Simulation summary

At the DFT (r2SCAN) level, KNaCr2Te4 in Imma shows a total spin moment of 6.0 μB per formula unit. According to DFT (r2SCAN), MgMnNi4Ge2 in Fd-3m, cubic has a total spin moment of 4.44 μB per formula unit. According to rev-vdW-DF2, ErI3 in R-3, rhombohedral (remark: 4f moments left out) has a total spin moment of 0.00 μB per formula unit. According to DFT (r2SCAN), KBaHfNbO6 in F-43m has a total spin moment of 0.00 μB per formula unit. At the DFT (PBE) level, VFeP8 in C2/c, monoclinic (remark: another spin order may be lower) shows a total spin moment of 1.38 μB per formula unit. According to MS-PBEl, HfTiTaFe in Fmmm (remark: another spin order may be lower) has a total spin moment of 0.81 μB per formula unit. According to DFT (PBEsol), K4Sc14S21 in C2/m, monoclinic has a total spin moment of 0.00 μB per formula unit. At the DFT (r2SCAN) level, MgO2 in Pnnm shows a total spin moment of 0.00 μB per formula unit.